First-principles data

We ran DFT (r2SCAN) on Tc2SeS3 in Imm2 and found that its unit cell volume is 438.0 Å³ and its number of formula units Z is 4.
We ran DFT (r2SCAN) on RhPtBi2 in P-3m1 and found that its unit cell volume (4 atoms) is 88.00 Å³.
We ran DFT (r2SCAN) on CaMg2Se3 in Immm and found that its unit cell volume (12 atoms) is 269.1 Å³.
We ran r²SCAN+U on Ni3SiO5 in P-31m and found that its unit cell volume is 213.3 Å³ and its number of formula units Z is 2.
When A15 V3Au is calculated with DFT (r2SCAN), the unit cell volume (8 atoms) is 113.4 Å³.
We ran DFT (r2SCAN) on CsZnP in P63/mmc and found that its unit cell volume (6 atoms) is 169.9 Å³.
We ran B3LYP+SOC on CuInTeS in P1 and found that its unit cell volume is 436.6 Å³ and its number of atoms in the cell is 16.
We ran DFT (r2SCAN) on CaY2S3 in P63/mmc and found that its unit cell volume is 261.8 Å³ and its number of atoms in the cell is 12.
We ran MACE-MPA-0 (machine-learned potential) on Zr5Zn in P4/mmm and found that its unit cell volume is 130.8 Å³, its number of formula units Z is 1 and its volume per atom is 21.80 Å³.
We ran PET-OMat-S (machine-learned potential) on CoIr5Si3 in I-4m2 and found that its unit cell volume is 264.1 Å³ and its number of formula units Z is 2.
We ran AM05 on Li3As in Fm-3m and found that its unit cell volume is 230.2 Å³ and its number of atoms in the cell is 16.
We ran DFT (r2SCAN) on CaRuN in P42/mmc and found that its unit cell volume (Z = 2) is 94.44 Å³.